Computed values

Formula & Symmetry & Case & Functional & net magnetization [μB/atom] \\
\hline
triclinic Pd2Ni13 & P-1 & lattice parameters set to Pd2Cu13 values & r2SCAN & 0.73 \\
tetragonal CuFePb & P4/nmm & - & HSE06 & 0.95 \\
CaMnSiO4 & Cmcm & - & r2SCAN+U & 0.00 \\
tetragonal YCoSi & P4/nmm & - & vdW-DF-cx & 0.00 \\
orthorhombic Ti2PN & Pbam & - & r2SCAN+rVV10 & 0.00 \\
tetragonal Fe6PtGe & P4/mmm & - & r2SCAN & 2.03 \\
tetragonal VSe2 & P4_2/mnm & - & LDA+U & 0.38 \\
lacunar spinel AlV4S8 & F-43m & - & AM05 & 0.03 \\